r²SCAN gives Mg3HfAu4 [P4/mmm] a calculated band gap E_g of 0.00 eV.